r2SCAN+rVV10 with HSE06 band edges gives the hexagonal TlInS2(0001)/cubic GaAs(111)B heterojunction a valence offset (film less substrate) of -0.598 eV and a conduction offset (film less substrate) of -1.12 eV.
r2SCAN+rVV10 with HSE06 band edges predicts that the orthorhombic AlInN2(010) [wurtzite (10-10)]/cubic SrN2O6(111) heterojunction has a valence offset (film less substrate) of 4.01 eV and a conduction offset (film less substrate) of 0.75 eV.
r2SCAN+rVV10 with HSE06 band edges gives Immm Li2PdO2(011) on Ibam SiSe2(100) a valence offset (film less substrate) of 1.00 eV and a conduction offset (film less substrate) of 1.59 eV.
r2SCAN+rVV10 with HSE06 band edges gives the cubic RbF(100)/hexagonal Al5C3N(0001) heterojunction a valence offset (film less substrate) of -5.81 eV and a conduction offset (film less substrate) of -0.366 eV.
r2SCAN+rVV10 with HSE06 band edges gives the trigonal Nd2O2S(01-11)/tetragonal AlGaAs2(100) [zincblende (110)] heterojunction (remark: 4f levels left out) a valence offset (film less substrate) of -1.30 eV and a conduction offset (film less substrate) of 0.846 eV.
r2SCAN+rVV10 with HSE06 band edges predicts that the TiO2(112) (I41/amd)/mullite-type Bi2Al4O9(010) heterojunction has a valence offset (film less substrate) of -1.37 eV and a conduction offset (film less substrate) of -1.64 eV.
r2SCAN+rVV10 with HSE06 band edges gives the hexagonal WS2(0001)/cubic SiGe(110) heterojunction a valence offset (film less substrate) of -0.28 eV and a conduction offset (film less substrate) of 0.22 eV.
r2SCAN+rVV10 with HSE06 band edges gives the rhombohedral Al2O3(01-12)/SiO2(001) (P41212) heterojunction a valence offset (film less substrate) of 0.51 eV and a conduction offset (film less substrate) of 1.15 eV.
r2SCAN+rVV10 with HSE06 band edges predicts that the trigonal La2O3(0001)/fluorite ThO2(111) heterojunction has a valence offset (film less substrate) of -0.163 eV and a conduction offset (film less substrate) of -0.920 eV.
r2SCAN+rVV10 with HSE06 band edges gives the orthorhombic CsO(011)/trigonal Nd2O2S(01-11) heterojunction (remark: 4f levels left out) a valence offset (film less substrate) of 2.91 eV and a conduction offset (film less substrate) of 2.25 eV.
r2SCAN+rVV10 with HSE06 band edges gives I-42d CuGaS2(110) on Fm-3m Xe(110) a valence offset (film less substrate) of 2.09 eV and a conduction offset (film less substrate) of -2.69 eV.
r2SCAN+rVV10 with HSE06 band edges gives the tetragonal ZnSnAs2(110)/hexagonal MoS2(0001) heterojunction a valence offset (film less substrate) of 0.495 eV and a conduction offset (film less substrate) of -0.308 eV.
r2SCAN+rVV10 with HSE06 band edges predicts that the cubic ZnSe(110)/cubic ZnS(110) heterojunction has a valence offset (film less substrate) of 0.701 eV and a conduction offset (film less substrate) of -0.361 eV.
HSE06 predicts that F-43m GaSb(110) on P-4m2 InGaSb2(100) [zincblende (110)], fit 3 (remark: this method missed its lab check) has a valence offset (film less substrate) of -0.09 eV and a conduction offset (film less substrate) of 0.45 eV.
r2SCAN+rVV10 with HSE06 band edges gives the wurtz-stannite Cu2ZnSiS4(010)/cubic PbS(111) heterojunction a valence offset (film less substrate) of -1.66 eV.
r2SCAN+rVV10 with HSE06 band edges predicts that the cubic CdS(111)A/InSe(0001) (P63/mmc) heterojunction has a valence offset (film less substrate) of 0.313 eV and a conduction offset (film less substrate) of 1.30 eV.
r2SCAN+rVV10 with HSE06 band edges predicts that the cubic SiGe(110)/tetragonal CuGaSe2(110) heterojunction (remark: not checked against measurements) has a valence offset (film less substrate) of 0.71 eV.
HSE06 predicts that I-42d MgGeP2(110) on I-42d CdSiAs2(110) (remark: not checked against measurements) has a valence offset (film less substrate) of -0.62 eV and a conduction offset (film less substrate) of 0.00 eV.
r2SCAN+rVV10 with HSE06 band edges predicts that the tetragonal Ba4Sb2O(001)/cubic Si(110) heterojunction, coincidence cell 2 has a valence offset (film less substrate) of -0.464 eV and a conduction offset (film less substrate) of -0.624 eV.
r2SCAN+rVV10 with HSE06 band edges gives F-43m GaP(100) on R-3 BaSnF6(10-10) a valence offset (film less substrate) of 6.66 eV and a conduction offset (film less substrate) of 1.12 eV.
r2SCAN+rVV10 with HSE06 band edges predicts that the TiSi2-type RuAl2(111)/orthorhombic CaH2(011) heterojunction has a valence offset (film less substrate) of 3.28 eV and a conduction offset (film less substrate) of -0.256 eV.
r2SCAN+rVV10 with HSE06 band edges predicts that C2/m As2Te3(001) on I222 Ag2BaSnSe4(010) has a valence offset (film less substrate) of 0.07 eV and a conduction offset (film less substrate) of -0.13 eV.
r2SCAN+rVV10 with HSE06 band edges gives Cmcm BaCu4S3(010) on R-3m RbTmO2(10-14) (remark: 4f levels left out) a valence offset (film less substrate) of 1.71 eV and a conduction offset (film less substrate) of -2.54 eV.
r2SCAN+rVV10 with HSE06 band edges predicts that the chalcopyrite AgGaTe2(103)/orthorhombic K2S3(110) heterojunction has a valence offset (film less substrate) of 0.0307 eV and a conduction offset (film less substrate) of -1.28 eV.
r2SCAN+rVV10 with HSE06 band edges predicts that the hexagonal CuAlO2(10-10)/monoclinic Al2O3(100) heterojunction has a valence offset (film less substrate) of 1.88 eV and a conduction offset (film less substrate) of -1.26 eV.
r2SCAN+rVV10 with HSE06 band edges predicts that the cubic BaSnO3(100)/orthorhombic LaOS(201) heterojunction has a valence offset (film less substrate) of -2.64 eV and a conduction offset (film less substrate) of -2.57 eV.
r2SCAN+rVV10 with HSE06 band edges predicts that F-43m BeTe(110) on P-43m Cu3TaS4(110) has a valence offset (film less substrate) of 0.883 eV and a conduction offset (film less substrate) of 0.420 eV.
r2SCAN+rVV10 with HSE06 band edges gives the tetragonal ZnF2(110)/zinc-blende ZnTe(110) heterojunction a valence offset (film less substrate) of -4.72 eV and a conduction offset (film less substrate) of -0.600 eV.
r2SCAN+rVV10 with HSE06 band edges predicts that the trigonal BaMg2P2(10-11)/tetragonal AlInAs2(100) [zincblende (110)] heterojunction has a valence offset (film less substrate) of -0.35 eV and a conduction offset (film less substrate) of 0.01 eV.
r2SCAN+rVV10 with HSE06 band edges predicts that the cubic PbSe(100)/tetragonal Ag2BaGeS4(001) heterojunction has a valence offset (film less substrate) of 0.52 eV.
r2SCAN+rVV10 with HSE06 band edges gives the monoclinic Ga2O3(100)/tetragonal SnO2(101) heterojunction (remark: this method missed its lab check) a valence offset (film less substrate) of 0.10 eV.
r2SCAN+rVV10 with HSE06 band edges gives P63/mmc BN(0001) on Cmme Pb2OClF(001) a valence offset (film less substrate) of 0.28 eV and a conduction offset (film less substrate) of 2.47 eV.